First-principles data

| formula | symmetry | theory | remark | result |
|---|---|---|---|---|
| tetragonal Mg2GeO4 | #122 | SG4 | - | unit-cell volume (28 atoms) 336.8 Å³; volume per atom 12.03 Å³ |
| orthorhombic Zn3Se2S | #36 | MACE-MPA-0+D3(BJ) (machine-learned potential) | - | unit-cell volume (24 atoms) 522.2 Å³ |
| monoclinic Ni4ZnO5 | #12 | MACE-MPA-0 (machine-learned potential) | not the ground state | unit-cell volume (Z = 2) 194.2 Å³ |
| orthorhombic SrAuZn3 | #42 | vdW-DF | - | unit-cell volume 445.0 Å³; number of atoms in the cell 20; volume per atom 22.25 Å³ |